Ho₃Fe₄Ge₄ [Immm, No. 71] was studied in r2SCAN, where its E_form equals -0.53 eV per atom.

ordered HgS₀.₈₇₅Se₀.₁₂₅ [P3m1, No. 156] was studied in Stillinger-Weber (force field), where its C44 equals 21.13 GPa, its ν (Hill average) equals 0.342, its isotropic aggregate V_P equals 3.540 km/s, its polycrystalline transverse sound velocity equals 1.736 km/s and its Θ_D (elastic) equals 197.3 K.

KTbS2 [R-3m] was studied in r2SCAN+rVV10, where its K_0 equals 50 GPa.

MgMnSc2O6 [R-3] was studied in r2SCAN+U, where its electron density-of-states effective mass equals 9.7 m_e, its N_c at 300 K equals 7.5e+20 cm⁻³, its separation between the lowest conduction band and the next one of the same spin equals 0.00 eV, its spin splitting between the conduction band edges equals 0.57 eV, its valence-band hole effective mass equals 3.2 m_e and its m*_DOS,h equals 3.6 m_e.

Within r2SCAN+rVV10, Na₂UI₆ [R-3, No. 148] is found to have an unsigned quadrupole coupling constant (QCC) of I of 175 MHz and a highest ν_NQR(I) of 52.5 MHz.

Within PBEsol, La₂InGa₃Al₄ [Amm2, No. 38] is found to have a lowest ω_opt(Γ) (< 0 if imaginary) of 71.19 cm^-1.

Within r2SCAN, amorphous Hf92Ge8 oxide (remark: a learned potential made the glass) is found to have a total dielectric constant (electronic + ionic) of 18.2.

A neutral Cu vacancy (16-fold site) in LaCu5 [F-43m] (24-atom cell) was studied in r2SCAN, where its average nearest-neighbor outward relaxation at the defect site equals 0.035 Å and its largest host-atom relaxation distance equals 0.067 Å.